Calculated properties

r2SCAN gives Au$_{4}$HfZn$_{3}$ [P4/mmm] a width of the photon-energy range with hyperbolic dispersion of 0.00 eV and a mean interband ε″ (800–2500 nm) of 37. r2SCAN+rVV10 with HSE06 band edges gives a S self-interstitial in Hg$_{3}$MgS$_{4}$ [P-43m] (at the chemical potential limit most favorable to the defect) (remark: further charges may be stable) an E$_{f}$(q = +4, E$_{F}$ = E$_{VBM}$) of -0.53 eV, an E$_{f}$(q = +3, E$_{F}$ = E$_{VBM}$) of -0.32 eV, an E$_{f}$(q = +2, E$_{F}$ = E$_{VBM}$) of -0.13 eV, an E$_{f}$(q = +1, E$_{F}$ = E$_{VBM}$) of 0.68 eV and an E$_{f}$(q = 0, E$_{F}$ = E$_{VBM}$) of 1.27 eV. r2SCAN gives a self-trapped hole in Ga2Al2As2O9 [Pbam] a polaron binding energy of 0.68 eV, a level position above the VBM of 1.82 eV, a strain energy of the distorted lattice of 1.14 eV and a hopping activation energy E$_{a}$ of 0.24 eV. PBEsol gives Al-site As (next to 4 Al and 8 Ni) in Al$_{3}$Ni$_{5}$ [Cmmm] (site fraction 1/12) a substitution energy of 0.95 eV. r2SCAN+rVV10 gives C$_{13}$H$_{16}$BNO$_{2}$ [C2/c] an energy above the hull (EAH) of 209 meV per atom, a cohesive energy E$_{c}$ of 4.88 eV per atom and a ρ of 1.23 g/cc. r2SCAN gives CNb$_{3}$Sb [Cmcm] an interband ε$_{2}$ at 0.5 eV of 70, an interband ε$_{2}$ at 0.75 eV of 52, an interband ε$_{2}$ at 1 eV of 40, an interband ε$_{2}$ at 1.25 eV of 34, an interband ε$_{2}$ at 1.5 eV of 27 and an interband ε$_{2}$ at 2 eV of 20. r2SCAN predicts that MnNaS$_{4}$Ti [P2/m] has a Mn 3d contribution to N(E$_{F}$) in states per eV per Mn atom of 0.30, a Ti 3d contribution to N(E$_{F}$) in states per eV per Ti atom of 0.33 and a S 3p contribution to N(E$_{F}$) in states per eV per S atom of 0.15. r2SCAN+rVV10 predicts that Eu2PBr [R-3m] has a G of 26.9 GPa, a Young modulus of 65.3 GPa, a lateral contraction ratio ν of 0.21, a ρ of 6.08 g/cc, a bulk modulus under hydrostatic loading of 37.7 GPa and a universal anisotropy of 0.79. r2SCAN predicts that Li$_{4}$Np$_{3}$PdS$_{8}$ [C2/m] has a DOS at E$_{F}$ with SOC of 0.43 per eV per atom. mBEEF gives the (100) face of Au$_{4}$Pd$_{2}$Ti [C2/m] (slab thickness = 9.0 Å) a calculated band-gap energy of 0.00 eV. PBEsol+DMFT gives a neutral He interstitial in KAgRuCl6 [P312] (27-atom cell) a largest long-lived d-shell local moment in the paramagnetic state of 1.756 μB and a maximum instantaneous local moment of a d shell of 2.130 μB. r2SCAN predicts that face-centered cubic Au has a mean Bader atomic volume of gold of 17.5 Å³. revPBE+D3 gives O$_{6}$Ta$_{2}$Zn [P4$_{2}$/mnm] a static dielectric constant κ of 42.2. When O6Ta2Zn (Pbcn) is measured, the static permittivity is 37.6 (ceramic, microwave frequency). LDA gives Fe$_{3}$PW$_{2}$ [P6$_{3}$/mmc] a magnetization M of 0.21 μ_B/atom. PET-MAD-S 1.6 (machine-learned potential) predicts that BeCd$_{2}$Te$_{4}$Zn [R3m] has a lowest zone-center optical phonon frequency (negative if imaginary) of 25.24 1/cm. PBEsol predicts that CuNi$_{2}$Sn [P6$_{3}$/mmc] has a heat of formation of -0.03 eV per atom.